YAgSn (#189); r2SCAN; elastic stiffness constant C$_{11}$ 125 GPa; elastic stiffness constant C$_{12}$ 43.0 GPa; elastic stiffness constant C$_{13}$ 60.7 GPa; elastic stiffness constant C$_{33}$ 129 GPa; elastic stiffness constant C$_{44}$ 55.7 GPa
marcasite-type iron diselenide; r2SCAN; elastic stiffness constant C$_{44}$ 78.8 GPa; elastic stiffness constant C$_{55}$ 110 GPa; elastic stiffness constant C$_{66}$ 117 GPa
La2Ni4AlSi (P-3m1); r2SCAN; elastic stiffness constant C$_{11}$ 174 GPa; elastic stiffness constant C$_{12}$ 77.4 GPa; elastic stiffness constant C$_{13}$ 68.5 GPa; elastic stiffness constant C$_{33}$ 131 GPa; elastic stiffness constant C$_{44}$ 18.1 GPa; elastic stiffness constant C$_{14}$ 1.2 GPa
VFeCo$_2$ (#123); r2SCAN; elastic stiffness constant C$_{11}$ 264 GPa; elastic stiffness constant C$_{12}$ 148 GPa; elastic stiffness constant C$_{13}$ 168 GPa; elastic stiffness constant C$_{33}$ 232 GPa; elastic stiffness constant C$_{44}$ 154 GPa; elastic stiffness constant C$_{66}$ 154 GPa
La$_9$CSb$_5$O$_4$ (#85); r2SCAN+rVV10; elastic stiffness constant C$_{16}$ -16.8 GPa
ZrRuZn$_2$ (#59); r2SCAN (remark: elastically unstable); elastic stiffness constant C$_{11}$ 244 GPa; elastic stiffness constant C$_{12}$ 126 GPa; elastic stiffness constant C$_{13}$ 100 GPa; elastic stiffness constant C$_{22}$ 198 GPa; elastic stiffness constant C$_{23}$ 117 GPa; elastic stiffness constant C$_{33}$ 189 GPa
CaYNi (#63); r2SCAN; elastic stiffness constant C$_{11}$ 73.1 GPa; elastic stiffness constant C$_{12}$ 22.4 GPa; elastic stiffness constant C$_{13}$ 32.7 GPa; elastic stiffness constant C$_{22}$ 42.4 GPa; elastic stiffness constant C$_{23}$ 30.5 GPa; elastic stiffness constant C$_{33}$ 66.4 GPa
Ni15Al4Si (P4/mmm); r2SCAN; elastic stiffness constant C$_{11}$ 287 GPa; elastic stiffness constant C$_{12}$ 172 GPa; elastic stiffness constant C$_{13}$ 169 GPa; elastic stiffness constant C$_{33}$ 287 GPa; elastic stiffness constant C$_{44}$ 152 GPa; elastic stiffness constant C$_{66}$ 152 GPa
Co(SO$_4$)$_2$ (#12); r2SCAN+U+rVV10; elastic stiffness constant C$_{44}$ 8.8 GPa; elastic stiffness constant C$_{55}$ 18.8 GPa; elastic stiffness constant C$_{66}$ 8.1 GPa; elastic stiffness constant C$_{15}$ -2.5 GPa; elastic stiffness constant C$_{25}$ -1.8 GPa; elastic stiffness constant C$_{35}$ -15.9 GPa
Sr$_2$PdAg$_3$Ga$_4$ (#115); r2SCAN; elastic stiffness constant C$_{11}$ 90.9 GPa; elastic stiffness constant C$_{12}$ 36.4 GPa; elastic stiffness constant C$_{13}$ 63.6 GPa; elastic stiffness constant C$_{33}$ 84.0 GPa; elastic stiffness constant C$_{44}$ 26.9 GPa; elastic stiffness constant C$_{66}$ 19.4 GPa
HfZnGa6 (P4/mmm); r2SCAN; elastic stiffness constant C$_{11}$ 131 GPa; elastic stiffness constant C$_{12}$ 74.9 GPa; elastic stiffness constant C$_{13}$ 60.4 GPa; elastic stiffness constant C$_{33}$ 149 GPa; elastic stiffness constant C$_{44}$ 41.8 GPa; elastic stiffness constant C$_{66}$ 38.5 GPa
NaTiF$_4$ (#60); r2SCAN+U; elastic stiffness constant C$_{11}$ 70.7 GPa; elastic stiffness constant C$_{12}$ 56.5 GPa; elastic stiffness constant C$_{13}$ 39.1 GPa; elastic stiffness constant C$_{22}$ 91.0 GPa; elastic stiffness constant C$_{23}$ 28.8 GPa; elastic stiffness constant C$_{33}$ 75.1 GPa
La$_2$SeSF$_2$ (#99); r2SCAN; elastic stiffness constant C$_{11}$ 152 GPa; elastic stiffness constant C$_{12}$ 64.7 GPa; elastic stiffness constant C$_{13}$ 71.0 GPa; elastic stiffness constant C$_{33}$ 123 GPa; elastic stiffness constant C$_{44}$ 45.4 GPa; elastic stiffness constant C$_{66}$ 55.0 GPa
TbPtGe (#62); r2SCAN; elastic stiffness constant C$_{11}$ 188 GPa; elastic stiffness constant C$_{12}$ 70.0 GPa; elastic stiffness constant C$_{13}$ 82.6 GPa; elastic stiffness constant C$_{22}$ 234 GPa; elastic stiffness constant C$_{23}$ 130 GPa; elastic stiffness constant C$_{33}$ 218 GPa
Nb2VSe6 (P-1); r2SCAN+rVV10; elastic stiffness constant C$_{24}$ -1.7 GPa; elastic stiffness constant C$_{25}$ 0.5 GPa; elastic stiffness constant C$_{26}$ -0.5 GPa; elastic stiffness constant C$_{34}$ -18.9 GPa; elastic stiffness constant C$_{35}$ 0.5 GPa; elastic stiffness constant C$_{36}$ -1.0 GPa
ScSn$_2$ (#141); r2SCAN; elastic stiffness constant C$_{11}$ 120 GPa; elastic stiffness constant C$_{12}$ 67.5 GPa; elastic stiffness constant C$_{13}$ 40.7 GPa; elastic stiffness constant C$_{33}$ 94.5 GPa; elastic stiffness constant C$_{44}$ 38.9 GPa; elastic stiffness constant C$_{66}$ 61.6 GPa